DFT results

Dy₂CdGe₂ (P4/mbm) by r2SCAN => bulk modulus 82 GPa
Ni₁₂IrZn₃ (P4/mmm) by r2SCAN => bulk modulus 205 GPa
BaIrB (P4/nmm) by r²SCAN+rVV10 => bulk modulus 52 GPa
Ca₂MgIn₈ (P4/mmm) by r2SCAN => bulk modulus 40 GPa
WO₃ (P4̄2₁m) by r2SCAN => bulk modulus 138 GPa [experiment: WO3 (P21/c): bulk modulus = 27 GPa]
Sr3LaCr2O8 (Amm2) by r²SCAN+U => bulk modulus 151 GPa
L10 NiCu (P4/mmm) by r2SCAN => bulk modulus 193 GPa
KBaSb (P6₃/mmc) by PET-OMat-S (machine-learned potential) => bulk modulus 20 GPa
Zr₂S (P3̄m1) by r2SCAN => bulk modulus 127 GPa
Ca₂IrPt₃ (R3̄m) by optB88-vdW => bulk modulus 144 GPa
Ta₂V₃Ga (R3̄m) by r2SCAN => bulk modulus 197 GPa
Mg₅Al₂Sb₆ (Pbam) by r²SCAN+rVV10 => bulk modulus 46 GPa
V₂Ga (Cmcm) by PET-MAD-S 1.6 (machine-learned potential) => bulk modulus 157 GPa
Si (C2/m) by r2SCAN => bulk modulus 88 GPa [experiment: Si (Fd-3m): bulk modulus = 99.2 GPa]
Y₅CoRh₄ (P4/mmm) by r2SCAN => bulk modulus 106 GPa
AgSnTeO₆ (C2/c) by r2SCAN => bulk modulus 97 GPa
AgCuHgGeTe₄ (I4̄) by PET-OMAD-S (machine-learned potential) => bulk modulus 48 GPa
Ta₂NbW₃ (Cmmm) by r2SCAN => bulk modulus 252 GPa
MgAlCrS₄ (Imma) by r2SCAN => bulk modulus 91 GPa
ScZrAsTe₃ (Pmmm) by r2SCAN => bulk modulus 61 GPa
Sr₃Zn₂P₄ (C2/m) by r²SCAN+rVV10 => bulk modulus 61 GPa
Ni2AgIn2 (P3m1) by HSE06 => bulk modulus 104 GPa
Sc₂CoRu₃ (R3̄m) by r2SCAN => bulk modulus 183 GPa
MnAuGa (P6̄m2) by r2SCAN => bulk modulus 103 GPa
FeO(O2)(SO4) (P-1) by r²SCAN+rVV10 => bulk modulus 19 GPa
GeSe₂ (Fdd2) by r²SCAN+rVV10 => bulk modulus 21 GPa
BaPd (Pnma) by r2SCAN => bulk modulus 36 GPa
TiFeAs (P4/nmm) by r2SCAN => bulk modulus 149 GPa
Ir₄CuPd₃ (C222) by HSE06 => bulk modulus 284 GPa
InGa5P4As2 (P3m1) by GFN1-xTB (tight binding) => bulk modulus 66 GPa
YAlO₃ (Pnma) by r2SCAN => bulk modulus 210 GPa [experiment: bulk modulus = 192 GPa (GdFeO3-type perovskite, isothermal, from high-pressure compression)]
Rb₃Ce₂SnS₆ (C2/m) by r²SCAN+rVV10 => bulk modulus 43 GPa